r2SCAN gives Ag₃AlGe₂ (space group No. 194) a cell volume of 209.0 Å³ and a number of atoms in the cell of 12. PBE predicts that Fe₂Co₂N (space group No. 123) has a conventional cell volume (Z = 1) of 52.73 Å³. MACE-MPA-0 (machine-learned potential) predicts that CdCu₂O₃ (space group No. 59) has a unit cell volume of 151.9 Å³ and a number of atoms in the cell of 12. RPBE gives zinc-blende titanium carbide (space group No. 216) a unit cell volume of 107.8 Å³ and a number of formula units Z of 4. r2SCAN gives Ca₂(O₂)F₂ (space group No. 64) a conventional cell volume (24 atoms) of 298.1 Å³. PBE predicts that ScAlO3 (space group R3c) has a unit-cell volume (hexagonal axes, 30 atoms) of 302.0 Å³. r²SCANh predicts that CuAl₂Sn₂As₅ (space group No. 5) has a unit cell volume of 485.0 Å³, a number of atoms in the cell of 20 and a volume per atom of 24.25 Å³. r2SCAN gives Hf₂Co₁₂Si₇ (space group No. 174) a cell volume V of 247.8 Å³ and a number of atoms in the cell of 21. r²SCAN+U+rVV10 gives MnV₂Br₆ (space group No. 12) a cell volume V (18 atoms) of 468.2 Å³. PBE predicts that scandium oxysulfide (Sc₂O₂S) (space group No. 194) has a unit cell volume (10 atoms) of 137.0 Å³ and a volume per atom of 13.70 Å³. HSE06 gives In4GaAs4Sb (space group R3m) a cell volume V (hexagonal axes) of 859.8 Å³ and a number of formula units Z of 3. PBEsol gives RuNi (space group No. 129) a unit cell volume (Z = 2) of 47.83 Å³. r2SCAN gives Ti₄CrFe₃ (space group No. 123) a cell volume (Z = 1) of 103.6 Å³. r²SCAN+D3 predicts that zinc tantalate (ZnTa₂O₆) (space group No. 136) has a unit cell volume of 204.8 Å³ and a number of atoms in the cell of 18. r2SCAN predicts that Cu3Au-type NbIr₃ has a volume of the conventional unit cell (4 atoms) of 59.50 Å³ and a volume per atom of 14.87 Å³. PBE predicts that MgSnF4 (space group P3m1) has a unit cell volume (6 atoms) of 136.7 Å³. PET-OMAD-S (machine-learned potential) gives AuCu₂Sn (space group No. 63) a unit cell volume of 248.1 Å³ and a number of formula units Z of 4. HSE06 gives V₄MoW₃ (space group No. 69) a unit cell volume of 461.4 Å³, a number of formula units Z of 4 and a volume per atom of 14.42 Å³. PET-OMat-S (machine-learned potential) predicts that A15 Nb₃Si (space group No. 223) has a unit cell volume (Z = 2) of 134.8 Å³. PBE predicts that YNbV₅Sn₆ (space group No. 35) has a unit cell volume of 499.7 Å³ and a number of formula units Z of 2. r2SCAN predicts that NiSi₄B₂₈As₃₀ (space group No. 160) has a volume of the conventional unit cell (hexagonal axes) of 2667 Å³ and a number of atoms in the cell of 189. PET-OMat-S (machine-learned potential) gives Ti₂CuAl (space group No. 11) a unit-cell volume of 123.2 Å³, a number of atoms in the cell of 8 and a volume per atom of 15.41 Å³. PBEsol gives KLi(N3)2 (space group I4/mcm) a volume of the conventional unit cell of 487.7 Å³, a number of atoms in the cell of 32 and a volume per atom of 15.24 Å³. PBE+D3(BJ) predicts that ReSSe (space group No. 186) has a cell volume (Z = 2) of 106.8 Å³.